DFT results

Pd3PtZn (space group C2/c)
functional: r²SCAN
states at the Fermi level per eV per atom of its element (Pd 4d): 1.28
states at the Fermi level per eV per atom of its element (Pt 5d): 1.55
states at the Fermi level per eV per atom of its element (Zn 3d): 0.010

Ta2Pd9Sn (space group P4/mmm)
functional: r²SCAN
states at the Fermi level per eV per atom of its element (Ta 5d): 1.36
states at the Fermi level per eV per atom of its element (Pd 4d): 0.29
states at the Fermi level per eV per atom of its element (Sn 5s): 0.010
states at the Fermi level per eV per atom of its element (Sn 5p): 1.11

Cu2SnGeAs4 (space group I-4)
functional: r²SCAN
states at the Fermi level per eV per atom of its element (As 4p): 0.69

Ca6AgIn5 (space group P2/m)
functional: r²SCAN
states at the Fermi level per eV per atom of its element (Ca 3d): 0.39
states at the Fermi level per eV per atom of its element (Ag 4d): 0.037
states at the Fermi level per eV per atom of its element (In 5s): 0.048
states at the Fermi level per eV per atom of its element (In 5p): 0.60

Ir3PtCu2B3 (space group Amm2)
functional: r²SCAN
states at the Fermi level per eV per atom of its element (Ir 5d): 0.29
states at the Fermi level per eV per atom of its element (Pt 5d): 0.24
states at the Fermi level per eV per atom of its element (Cu 3d): 0.11
states at the Fermi level per eV per atom of its element (B 2p): 0.11

Ca8Fe5W3O24 (space group P-1)
functional: r²SCAN+U
states at the Fermi level per eV per atom of its element (Ca 3d): 0.004
states at the Fermi level per eV per atom of its element (Fe 3d): 0.74
states at the Fermi level per eV per atom of its element (W 5d): 0.045
states at the Fermi level per eV per atom of its element (O 2p): 0.020

Ni12Al3As (space group P4/mmm)
functional: r²SCAN
states at the Fermi level per eV per atom of its element (Ni 3d): 0.59
states at the Fermi level per eV per atom of its element (Al 3p): 0.097
states at the Fermi level per eV per atom of its element (As 4s): 0.008
states at the Fermi level per eV per atom of its element (As 4p): 0.13

K3NaU2Te6 (space group C2/m)
functional: r²SCAN+rVV10
states at the Fermi level per eV per atom of its element (U 6d): 0.052
states at the Fermi level per eV per atom of its element (U 5f): 0.86
states at the Fermi level per eV per atom of its element (Te 5s): 0.004
states at the Fermi level per eV per atom of its element (Te 5p): 0.065

Ba3Zn3Ga2 (space group Cmcm)
functional: r²SCAN
states at the Fermi level per eV per atom of its element (Ba 5d): 0.85
states at the Fermi level per eV per atom of its element (Zn 3d): 0.011
states at the Fermi level per eV per atom of its element (Ga 4s): 0.020
states at the Fermi level per eV per atom of its element (Ga 4p): 0.69

Y2Au4ZnAl3 (space group P-4m2)
functional: r²SCAN
states at the Fermi level per eV per atom of its element (Y 4d): 0.97
states at the Fermi level per eV per atom of its element (Au 5d): 0.096
states at the Fermi level per eV per atom of its element (Zn 3d): 0.011
states at the Fermi level per eV per atom of its element (Al 3p): 0.45

Ta6Ru5Pt (space group Immm)
functional: r²SCAN
states at the Fermi level per eV per atom of its element (Ta 5d): 0.90
states at the Fermi level per eV per atom of its element (Ru 4d): 0.61
states at the Fermi level per eV per atom of its element (Pt 5d): 0.28

Sc4SiTe3 (space group P2/c)
functional: r²SCAN
states at the Fermi level per eV per atom of its element (Sc 3d): 0.81
states at the Fermi level per eV per atom of its element (Si 3p): 0.046
states at the Fermi level per eV per atom of its element (Te 5s): 0.003
states at the Fermi level per eV per atom of its element (Te 5p): 0.050

Y3Rh2AgIn3 (space group P-62m)
functional: r²SCAN
states at the Fermi level per eV per atom of its element (Y 4d): 0.73
states at the Fermi level per eV per atom of its element (Rh 4d): 0.45
states at the Fermi level per eV per atom of its element (Ag 4d): 0.054
states at the Fermi level per eV per atom of its element (In 5s): 0.035
states at the Fermi level per eV per atom of its element (In 5p): 0.66

ZrVCo4 (space group F-43m)
functional: r²SCAN
states at the Fermi level per eV per atom of its element (Zr 4d): 0.29
states at the Fermi level per eV per atom of its element (V 3d): 0.51
states at the Fermi level per eV per atom of its element (Co 3d): 1.03

Zr2Cu2Al (space group Cmmm)
functional: r²SCAN
states at the Fermi level per eV per atom of its element (Zr 4d): 1.17
states at the Fermi level per eV per atom of its element (Cu 3d): 0.16
states at the Fermi level per eV per atom of its element (Al 3p): 0.39

Zr4ON (space group C2/c)
functional: r²SCAN
states at the Fermi level per eV per atom of its element (Zr 4d): 0.82
states at the Fermi level per eV per atom of its element (O 2p): 0.10
states at the Fermi level per eV per atom of its element (N 2p): 0.16

InSbSe2 (space group R-3m)
functional: r²SCAN+rVV10
states at the Fermi level per eV per atom of its element (In 5s): 0.027
states at the Fermi level per eV per atom of its element (In 5p): 0.021
states at the Fermi level per eV per atom of its element (Sb 5s): 0.005
states at the Fermi level per eV per atom of its element (Sb 5p): 0.053
states at the Fermi level per eV per atom of its element (Se 4p): 0.025

ZrPd3 (space group P63/mmc)
functional: r²SCAN
states at the Fermi level per eV per atom of its element (Zr 4d): 0.39
states at the Fermi level per eV per atom of its element (Pd 4d): 0.18

Ti3NbAl2 (space group P-3m1)
functional: r²SCAN
states at the Fermi level per eV per atom of its element (Ti 3d): 1.25
states at the Fermi level per eV per atom of its element (Nb 4d): 1.23
states at the Fermi level per eV per atom of its element (Al 3p): 0.25

Fe2Rh6Pt (space group C2/m)
functional: r²SCAN
states at the Fermi level per eV per atom of its element (Fe 3d): 0.49
states at the Fermi level per eV per atom of its element (Rh 4d): 1.01
states at the Fermi level per eV per atom of its element (Pt 5d): 0.68

Sc4MgPdGa2 (space group R-3m)
functional: r²SCAN
states at the Fermi level per eV per atom of its element (Sc 3d): 0.63
states at the Fermi level per eV per atom of its element (Pd 4d): 0.16
states at the Fermi level per eV per atom of its element (Ga 4s): 0.013
states at the Fermi level per eV per atom of its element (Ga 4p): 0.097

Hf3Cu8 (space group Pnma)
functional: r²SCAN
states at the Fermi level per eV per atom of its element (Hf 5d): 1.19
states at the Fermi level per eV per atom of its element (Cu 3d): 0.12

BaIn3Sn2 (space group C2/m)
functional: r²SCAN
states at the Fermi level per eV per atom of its element (Ba 5d): 0.31
states at the Fermi level per eV per atom of its element (In 5s): 0.099
states at the Fermi level per eV per atom of its element (In 5p): 0.22
states at the Fermi level per eV per atom of its element (Sn 5s): 0.060
states at the Fermi level per eV per atom of its element (Sn 5p): 0.26

ScMg6Zr (space group P4/mmm)
functional: r²SCAN
states at the Fermi level per eV per atom of its element (Sc 3d): 0.41
states at the Fermi level per eV per atom of its element (Zr 4d): 0.61

LaNi2GeAs (space group P4/nmm)
functional: r²SCAN
states at the Fermi level per eV per atom of its element (As 4p): 0.33

Na2Cr2VTe6 (space group C2/m)
functional: r²SCAN+rVV10
states at the Fermi level per eV per atom of its element (Cr 3d): 0.14
states at the Fermi level per eV per atom of its element (V 3d): 0.93
states at the Fermi level per eV per atom of its element (Te 5s): 0.004
states at the Fermi level per eV per atom of its element (Te 5p): 0.27

Mg2Co3Si (space group P63/mmc)
functional: r²SCAN
states at the Fermi level per eV per atom of its element (Co 3d): 1.00
states at the Fermi level per eV per atom of its element (Si 3p): 0.34

BaPtSnSi2 (space group I4mm)
functional: r²SCAN
states at the Fermi level per eV per atom of its element (Ba 5d): 0.20
states at the Fermi level per eV per atom of its element (Pt 5d): 0.22
states at the Fermi level per eV per atom of its element (Sn 5s): 0.024
states at the Fermi level per eV per atom of its element (Sn 5p): 0.36
states at the Fermi level per eV per atom of its element (Si 3p): 0.33

Y3Ti2Al9 (space group Immm)
functional: r²SCAN
states at the Fermi level per eV per atom of its element (Y 4d): 0.50
states at the Fermi level per eV per atom of its element (Ti 3d): 0.85
states at the Fermi level per eV per atom of its element (Al 3p): 0.17

La2Sn5 (space group Cmmm)
functional: r²SCAN
states at the Fermi level per eV per atom of its element (La 5d): 0.33
states at the Fermi level per eV per atom of its element (La 4f): 0.11
states at the Fermi level per eV per atom of its element (Sn 5s): 0.039
states at the Fermi level per eV per atom of its element (Sn 5p): 0.28

Ga5Al6 (space group C2/m)
functional: r²SCAN
states at the Fermi level per eV per atom of its element (Ga 4s): 0.10
states at the Fermi level per eV per atom of its element (Ga 4p): 0.26
states at the Fermi level per eV per atom of its element (Al 3p): 0.23

MgPdAuGa (space group Pmmm)
functional: r²SCAN
states at the Fermi level per eV per atom of its element (Pd 4d): 0.19
states at the Fermi level per eV per atom of its element (Au 5d): 0.077
states at the Fermi level per eV per atom of its element (Ga 4s): 0.10
states at the Fermi level per eV per atom of its element (Ga 4p): 0.40